DFT results

We ran r²SCAN+rVV10 on orthorhombic Cu3Al(001) grown on hexagonal WC(11-20) and found that its work of separation is 3.34 J/m², its shortest distance across is 2.11 Å and its contact potential is -0.212 eV.